r²SCAN predicts that KBrO3 (R3m) has a volume of the conventional unit cell (hexagonal axes, 15 atoms) of 253.9 Å³.

r2SCAN+D4 gives LiSbS2 (Pnma) a unit-cell volume of 351.5 Å³ and a number of atoms in the cell of 16.

r2SCAN+D4 predicts that GeH2TeO6 (P1) has a conventional cell volume (10 atoms) of 102.6 Å³.

r2SCAN+rVV10 gives Cs2MnGeF6 (Amm2) a cell volume of 347.4 Å³, a number of formula units Z of 2 and a volume per atom of 17.37 Å³.

GGA-PBEsol gives ordered Hf0.5Zr0.5O (P321) a volume of the unit cell of 149.0 Å³ and a number of atoms in the cell of 12.

rev-vdW-DF2 predicts that HfSn3S4Se4 (Pm) has a conventional cell volume of 296.8 Å³ and a number of formula units Z of 1.

PET-MAD-S 1.6 (machine-learned potential) predicts that PdZnP4 (Pc) has a cell volume of 204.3 Å³ and a number of atoms in the cell of 12.

r²SCAN gives Ra2BaLaPd4 (P2_1/m) a cell volume V of 489.6 Å³, a number of atoms in the cell of 16 and a volume per atom of 30.60 Å³.

r²SCAN predicts that ZnSc2S4 (Fd-3m) has a cell volume (56 atoms) of 1157 Å³ and a volume per atom of 20.66 Å³.

HSE predicts that Zr3N2 (R-3m) has a volume of the unit cell (hexagonal axes, Z = 3) of 215.6 Å³.

DFT-LDA gives MgAg2 (Immm) a volume of the unit cell (6 atoms) of 99.55 Å³ and a volume per atom of 16.59 Å³.

r²SCAN gives NaBaGaH6 (F-43m) a volume of the unit cell of 452.2 Å³ and a number of formula units Z of 4.

r²SCAN predicts that Ba2LaRuO6 (R-3) has a volume of the unit cell (hexagonal axes, 30 atoms) of 470.4 Å³ and a volume per atom of 15.68 Å³.

PET-MAD-S 1.6 (machine-learned potential) predicts that Cd2Zn2STeSe2 (Amm2) has a unit-cell volume of 419.8 Å³ and a number of formula units Z of 2.

r²SCAN predicts that BaGaSbO (Pmc2_1) has a cell volume (Z = 4) of 418.1 Å³ and a volume per atom of 26.13 Å³.

r²SCAN predicts that La9B3C6Br5 (Pmmn) has a unit cell volume (Z = 2) of 1031 Å³.

GGA-PBEsol gives VPdPt (Fddd) a volume of the unit cell of 671.9 Å³ and a number of atoms in the cell of 48.

HSE predicts that EuLa2O4I (P4/mmm) has a cell volume V of 162.2 Å³ and a number of atoms in the cell of 8.

PET-OMat (a learned potential that was trained on PBE), at its own relaxed structure and not DFT's predicts that Heusler Ru2MnGa (Fm-3m) has a cell volume of 214.9 Å³ and a number of atoms in the cell of 16.

MACE-MPA-0 (machine-learned potential) predicts that lead metasilicate (R32) has a volume of the unit cell (hexagonal axes) of 357.6 Å³, a number of atoms in the cell of 30 and a volume per atom of 11.92 Å³.

r2SCAN+D3(BJ) gives HfGe2N4 (I-42d) a volume of the unit cell of 322.1 Å³ and a number of atoms in the cell of 28.

GGA-PBEsol gives TiTaCr (Imma) a conventional cell volume of 178.7 Å³, a number of formula units Z of 4 and a volume per atom of 14.89 Å³.

GGA-PBEsol predicts that PbZnS2 (P3m1) has a volume of the unit cell (Z = 1) of 101.6 Å³.

GGA-PBEsol predicts that Y2GeSiO7 (C2/m) has a unit-cell volume of 592.8 Å³, a number of formula units Z of 4 and a volume per atom of 13.47 Å³.

PET-OMat-S (machine-learned potential) predicts that BaLi4Sb2 (R-3m) has a volume of the conventional unit cell (hexagonal axes, Z = 3) of 525.0 Å³.

r2SCAN+rVV10 predicts that stannous chloride (Cm) has a volume of the conventional unit cell (36 atoms) of 943.9 Å³.

GGA-PBEsol predicts that CuAgCl2 (P-4m2) has a volume of the unit cell of 86.30 Å³ and a number of atoms in the cell of 4.

r²SCAN predicts that Y2MgZn2 (I4/mmm) has a cell volume of 228.1 Å³ and a number of formula units Z of 2.

r²SCAN predicts that Cu2HgSiSe2S2 (Fmm2) has a volume of the conventional unit cell (32 atoms) of 666.8 Å³ and a volume per atom of 20.84 Å³.

r²SCAN gives CaFe2Pt (Cmcm) a cell volume (Z = 4) of 289.4 Å³ and a volume per atom of 18.09 Å³.

GGA-PBEsol gives CaAu5Ga2 (Immm) a unit-cell volume (16 atoms) of 303.1 Å³.

MACE-MPA-0 (machine-learned potential) gives NdLiOS (P4/nmm) a unit cell volume (8 atoms) of 135.3 Å³.